Formula  Symmetry  System  Theory  Remark  Result  experimental value
orthorhombic Ba2SrNa  Cmm2  on the lattice of Ba2SrCa  DFT (PBEsol)  -  electron-phonon interaction constant lambda 0.329; electron mean free path (EMFP) at room temperature 5.811 nm  -
triclinic Sr2AtO6H  P1  -  r2SCAN meta-GGA  -  electric field gradient V_zz at At 21.1 ×10²¹ V/m²; electric field gradient asymmetry η at the astatine nucleus 0.43; electric field gradient V_zz at H 3.61 ×10²¹ V/m²; electric field gradient asymmetry η at the hydrogen nucleus 0.04; abs(C_Q) for H 0.249 MHz; frequency of the uppermost H NQR line 0.189 MHz  -
orthorhombic NbI2Br2  Immm  -  HSE06 hybrid DFT  -  theoretical lowest direct bandgap 1.74 eV; theoretical band gap including spin-orbit coupling 1.65 eV; theoretical SOC-corrected minimum direct gap 1.65 eV  -
orthorhombic SrCaCuO3  Imm2  -  r2SCAN meta-GGA  -  C11 175 GPa; C12 48.3 GPa; C13 53.1 GPa; C22 239 GPa; C23 103 GPa; C33 244 GPa  -
orthorhombic BaSr3Pd2O6  Pmm2  -  HSE06 hybrid DFT  -  theoretical bandgap 2.0 eV  -
tetragonal BaNi2Sn2O7  I4/mmm  -  PBEsol+SOC  not the ground state  density of electronic states g(E) within roughly 0.4 eV on either side of the Fermi level 0.172 states/eV per atom; largest local magnetic moment (spin contribution) 1.500 μ_B; maximum absolute site-resolved orbital moment m_orb 0.158 μ_B  -
VSbF10  P-1  -  r2SCAN+rVV10  -  atomic volume 14 Å³ per atom  -
rutile SnO2  P42/mnm  F on O's site next to a vacancy of Sn  HSE06 hybrid DFT  F_O–v_Sn(+2) can rearrange into a lower defect; the host may rearrange around F_O–v_Sn(+2); a lower state of F_O–v_Sn(+2) may be missing; F_O–v_Sn can rearrange into a lower defect  magnetic moment (q = +2) 3 μ_B  -
tetragonal NbMnAu2  P4/mmm  -  r2SCAN meta-GGA  -  unscreened plasma frequency 5.12 eV; root-mean-square Fermi velocity 5.55 ×10⁵ m/s; product of electrical resistivity ρ and carrier mean free path λ 11.3 ×10⁻¹⁶ Ω m²; ω_p,min 2.79 eV; ħω_p (max) 5.96 eV; resistivity scaling figure of merit ρλ for the best axis 8.57 ×10⁻¹⁶ Ω m²  -
α-SnO  -  lithium at an interstitial site, in the growth that favours it most  r2SCAN+rVV10 with HSE06 band edges  -  defect formation energy E^f for a mid-gap Fermi level 1.98 eV  -
monoclinic Mg2CdZnSeS3  Pm  -  r2SCAN meta-GGA  -  mean interatomic distance between selenium and its 4 nearest neighbouring atoms 2.533 Å; mean interatomic distance between sulfur and its 4 nearest neighbouring atoms 2.460 Å  -
triclinic C13H13NO2  P-1  -  r2SCAN+rVV10  -  number of 2p electrons per nitrogen atom in filled states 3.6; N 2p-band center vs. VBM (occupied states) -3.25 eV  -
In2AlNAs2  P3m1  -  PET-OMAD-S (machine-learned potential)  -  wavenumber of the lowest-lying optical phonon at the Brillouin zone centre (negative if imaginary) 46.54 1/cm  -
Sr2HoPaBi4  P2/m  -  r2SCAN+rVV10  -  electron effective mass for density of states calculations 2.8 m0; effective density of states in the conduction band at room temperature 1.2e+20 per cm³; splitting between the lowest and second-lowest conduction bands 0.01 eV; effective mass of a hole (m*_h) 0.52 m0; hole DOS mass m_dh 0.90 m0; N_v at room temperature 2.1e+19 per cm³  -
tetragonal ZnFeSnO4  P4122  -  r2SCAN+U  -  mean Bader effective charge Q_B of Zn 1.34 e; mean Bader effective charge Q_B of Fe 1.44 e; mean Bader effective charge Q_B of Sn 2.52 e; mean Bader effective charge Q_B of O -1.33 e  -
glassy W25O75  -  substitutional rhenium impurity at the tungsten site, mean over sites, Fermi level at the valence band's top, against hcp Re and bcc W  r2SCAN meta-GGA  the same calculation in HSE06 failed its lab check; a learned potential made the glass  ΔE_f (charge state +1) 0.48 eV; ΔE_f (charge state 0) 2.50 eV; ΔE_f (charge state -1) 5.06 eV; ΔE_f (charge state -2) 7.69 eV  -
C18H24CuN2O12  P-1  -  r2SCAN+rVV10  -  electron effective mass for density of states calculations 7.5 m0; effective density of states in the conduction band at room temperature 5.2e+20 per cm³; energy separation to the next conduction band of the same spin 0.42 eV; energy distance to the bottom of the conduction band of opposite spin 0.01 eV; hole DOS mass m_dh 14 m0; N_v at room temperature 1.4e+21 per cm³  -
HfGa2Al3  P-4m2  -  r2SCAN meta-GGA  -  unscreened Drude ħω_p 4.92 eV; minimum unscreened plasma energy over polarizations 4.12 eV; ħω of the lowest plasmon 15.34 eV; solar absorptance at zero transmittance 38 %; luminous transmittance T_lum for a 10 nm thin film 15 %; width of the hyperbolic region 0.00 eV  -
KFeGaF6  C2/c  -  r2SCAN+U  -  mean Bader effective charge Q_B of K 0.92 e; mean Bader effective charge Q_B of Fe 1.60 e; mean Bader effective charge Q_B of Ga 2.19 e; mean Bader effective charge Q_B of F -0.78 e  -
tetragonal Y2Zn2Tl  P4/mbm  -  r2SCAN+rVV10  -  atomic volume 23 Å³ per atom  -
monoclinic BaAu2In5  C2/m  -  r2SCAN meta-GGA  -  Re(ε) at 633 nm -16; imaginary part of the dielectric constant at a wavelength of 633 nm 27  -
SnMg2F6  P-62m  -1% uniaxial strain along [0001]  PBE0@PBE  -  theoretical bandgap 5.8 eV  -
monoclinic Mg12Ag2Ga5  C2/m  -  r2SCAN meta-GGA  -  electric field gradient V_zz at Ag -1.70 ×10²¹ V/m²; electric field gradient asymmetry η at the silver nucleus 0.06  -
tetragonal KCuO  I4/mmm  -  HSE06 hybrid DFT  -  theoretical lowest direct bandgap 2.87 eV; crystal density 3.27 g/cc; energy above the convex hull of competing phases -62 meV per atom  KCuO (KAgO type, I-4m2): density = 3.27 g/cm³ (directly measured density)